Calculated properties

DFT (r2SCAN) run on Ba₂Sr₃Si₄ [P2₁/c] finished: C46 = -0.2 GPa
r2SCAN+rVV10 run on La₅GaSe₈ [I4̄] finished: C16 = 3.9 GPa
DFT (r2SCAN) run on beta-AgVO3 [Cm] finished: C11 = 87.1 GPa, C12 = 74.9 GPa, C13 = 61.7 GPa, C22 = 245 GPa, C23 = 97.3 GPa, C33 = 111 GPa
r2SCAN+rVV10 run on HfTa₂Se₄S₂ [Pm] finished: C11 = 164 GPa, C12 = 55.5 GPa, C13 = 7.9 GPa, C22 = 167 GPa, C23 = 7.6 GPa, C33 = 43.0 GPa
DFT (r2SCAN) run on NdZnSbO [P4/nmm] finished: C11 = 160 GPa, C12 = 32.1 GPa, C13 = 41.0 GPa, C33 = 94.1 GPa, C44 = 16.1 GPa, C66 = 32.6 GPa
r2SCAN+U run on Sr₂NiIrO₆ [P2₁/c] finished: C46 = -2.6 GPa
r2SCAN+rVV10 run on La₃SbTe₂ [Immm] finished: C11 = 98.0 GPa, C12 = 14.0 GPa, C13 = 64.4 GPa, C22 = 154 GPa, C23 = 14.3 GPa, C33 = 96.2 GPa
DFT (r2SCAN) run on Pd6Ag5Bi [Immm] finished: C44 = 67.5 GPa, C55 = 39.4 GPa, C66 = 64.0 GPa
r2SCAN+rVV10 run on AgNb₂PS₁₀ [C2/c] finished: C11 = 30.7 GPa, C12 = 15.9 GPa, C13 = 18.3 GPa, C22 = 32.5 GPa, C23 = 12.6 GPa, C33 = 108 GPa
DFT (r2SCAN) run on BaPdIn [P213] finished: C11 = 50.3 GPa, C12 = 35.4 GPa, C44 = 7.1 GPa
DFT (r2SCAN) run on Ta₆CrMn₅ [Cmmm] finished: C11 = 397 GPa, C12 = 213 GPa, C13 = 133 GPa, C22 = 393 GPa, C23 = 134 GPa, C33 = 475 GPa
r2SCAN+rVV10 run on Nb2NiSe2S4 [C2/m] finished: C11 = 39.0 GPa, C12 = 13.7 GPa, C13 = 21.7 GPa, C22 = 168 GPa, C23 = 26.8 GPa, C33 = 160 GPa